compound	space group	functional	result
Al12Mg16Sc	I-43m, #217	DFT (r2SCAN)	imaginary part of the dielectric constant due to interband transitions at 3 eV 8.4; imaginary part of the dielectric constant due to interband transitions at 5 eV 1.7
ZnAu2Ag8	C2/m, #12	DFT (r2SCAN)	imaginary part of the dielectric constant due to interband transitions at 0.5 eV 98; imaginary part of the dielectric constant due to interband transitions at 0.75 eV 28; imaginary part of the dielectric constant due to interband transitions at 1 eV 11; imaginary part of the dielectric constant due to interband transitions at 1.25 eV 5.5; imaginary part of the dielectric constant due to interband transitions at 1.5 eV 3.3; imaginary part of the dielectric constant due to interband transitions at 2 eV 1.5